Computed values

Fe2PdB2 (space group P4/mbm); r²SCAN (remark: doubtful; without LO-TO splitting); highest phonon wavenumber at q = 0 (without LO–TO splitting) 692 cm-1
Cs₄H₄TeSSe₂ (space group Cm); HSE06 (remark: doubtful: it relaxed to a cell whose proportions differ from the given one's by over 8%); polycrystalline longitudinal elastic wave velocity vl 2.012 km/s; polycrystalline shear wave velocity 1.038 km/s; Debye temperature from elastic wave velocities 104.7 K
Co₂FeSi (space group P4/mmm); r2SCAN + SOC; magneto-crystalline anisotropy energy density K_MCA -0.83 MJ/m³; E_MAE -0.076 meV per magnetic atom; spin-only saturation magnetization μ₀M_s 1.55 T; vs expt.: Co2FeSi (Fm-3m): saturation magnetisation = 1.546 T (bulk)
α-Ta₂C, hole-type charge carriers; r2SCAN + SOC (remark: The undoped crystal's own electrons and holes change the coefficient by 10 μV/K or more up to 10²¹ per cm³ at 300 K, up to 10²¹ at 600 K and up to 10²¹ at 900 K, and the second set's often at heavier doping and lower temperature too. Those values, of which some even have their sign reversed, hang on the overlap, and on giving electrons and holes the same relaxation time. r2SCAN can close a real gap. HSE06 gives these bands no gap); S at carrier concentration 1e+18 cm⁻³ and T = 600 K -51 μV/K; S at carrier concentration 1e+19 cm⁻³ and T = 600 K -51 μV/K; S at carrier concentration 1e+20 cm⁻³ and T = 600 K -51 μV/K; S at carrier concentration 1e+21 cm⁻³ and T = 600 K -51 μV/K
HoFeO₃ perovskite; r2SCAN+U; hole eff. mass (a direction) 2.5 m_0; hole effective mass along c 2.8 m_0; m*h,b 4.0 m_0
Zr₂Cu₂Si₃ (space group Cmcm); r²SCAN; volume-normalised absorption cross-section of a small spherical particle in water over 400–700 nm 12 μm²/μm³; volume-normalised absorption cross-section of a small spherical particle in water over 700–1350 nm 5.0 μm²/μm³
CsAgPuS3 (space group Cmcm); r2SCAN+rVV10; magnetic moment at the Ag site -0.05 μ_B; magnetic moment at the Pu site 4.12 μ_B
Sr3MgRh2O9 (space group P-3m1); r²SCAN; NN Rh–O separation 1.90 angstrom; NN Mg–O separation 2.02 angstrom; NN Sr–O separation 2.76 angstrom
La₄RhPt (space group P2₁/m); r²SCAN; R(450 nm) 47 %; R(550 nm) 55 %; R(633 nm) 59 %; R(650 nm) 60 %
HoSeF (space group Pnma); r²SCAN (remark: 4f levels left out); convex hull distance ΔE_hull 0.0 meV per atom; crystallographic density Dx 6.93 g/cm^3
PbMgHgF₆ (space group P3̄1c); r²SCAN; ηQ(Pb) 0.00; electric field gradient Vzz at Mg 0.26 ×10²¹ V/m²; ηQ(Mg) 0.00; magnitude of the Mg quadrupole coupling constant 1.27 MHz; frequency of the uppermost Mg NQR line 0.382 MHz
LiMg₂ReN₄ (space group Pmn2₁); r²SCAN; Li rms displacement from equilibrium along a, ⟨u_a²⟩^(1/2), at 298 K 0.114 angstrom; r.m.s. amplitude of vibration of lithium parallel to the b axis at 298 K 0.108 angstrom; rms displacement of Li along c at 298 K 0.119 angstrom; Mg rms displacement from equilibrium along a, ⟨u_a²⟩^(1/2), at 298 K 0.077 angstrom; r.m.s. amplitude of vibration of magnesium parallel to the b axis at 298 K 0.078 angstrom; rms displacement of Mg along c at 298 K 0.089 angstrom